Calculated properties

r²SCAN gives monoclinic CoHBO3 (Cc, no. 9) a cell volume V (24 atoms) of 203.5 Å³.
PET-MAD-S 1.6 (machine-learned potential) predicts that rhombohedral HfSi4CGe4 (R3m, no. 160) has a cell volume V (hexagonal axes) of 592.5 Å³ and a number of atoms in the cell of 30.
GGA-PBEsol gives monoclinic BiSbSe3 (Cm, no. 8) a cell volume V (40 atoms) of 1178 Å³ and a volume per atom of 29.45 Å³.
PET-OMat-S (machine-learned potential) gives tetragonal Ta4Rh3Au (I4/mmm, no. 139) a cell volume V of 259.9 Å³ and a number of formula units Z of 2.
GGA-PBEsol predicts that cubic TiIrRhZn (F-43m, no. 216) has a cell volume V of 219.6 Å³, a number of atoms in the cell of 16 and a volume per atom of 13.73 Å³.
r²SCAN predicts that Ba2Nb7O8Cl2 (I4/mmm) has a cell volume V of 587.9 Å³ and a number of atoms in the cell of 38.
GGA-PBEsol gives trigonal Mg3S2Se (P31m, no. 157) a cell volume V of 284.0 Å³, a number of formula units Z of 2 and a volume per atom of 23.67 Å³.
PBE+D3(BJ) gives zinc-blende GaN (F-43m) a cell volume V (8 atoms) of 95.65 Å³.
GGA-PBEsol predicts that tetragonal Hf5TiSn2 (I4/mmm, no. 139) has a cell volume V of 326.2 Å³ and a number of formula units Z of 2.
r²SCAN predicts that tetragonal Li3MnGaO4 (P-42c, no. 112) has a cell volume V of 190.8 Å³ and a number of atoms in the cell of 18.
HSE gives tetragonal Li2Be(CN2)2 (I-42d, no. 122) a cell volume V of 444.6 Å³ and a number of atoms in the cell of 36.
r²SCAN predicts that Ta (Im-3m) has a cell volume V of 36.08 Å³ and a number of atoms in the cell of 2.